Simulation summary

Q: What does r2SCAN give for V3PtO in Pm-3m?
A: The total magnetic moment is 0.00 μB/formula unit.

Task: estimate the r²SCAN+D4 result for BiLiSeBr2 in Cmc21.
Answer: total magnetic moment per formula unit 0.00 μB

Q: What does r2SCAN give for skutterudite Ru4LaSb12?
A: The net magnetic moment is 0.00 μB per formula unit.

Q: What does r²SCAN+rVV10 give for HgCdAs2P2 in C222?
A: The magnetic moment is 0.00 μB per formula unit.

Q: What does r²SCAN+rVV10 give for InHg2AgSe4 in Cm?
A: The total magnetic moment is 0.00 μB per formula unit.

Task: estimate the rev-vdW-DF2 result for Bi3Ca2Ba in P63/mcm.
Answer: magnetic moment 0.00 μB/formula unit

Task: estimate the r2SCAN result for Ti6Ga2H in P-3m1.
Answer: net moment 0.00 μB/formula unit

Task: estimate the r²SCAN+U result for V2O3F in C2/m.
Answer: net moment per formula unit 3.0 μB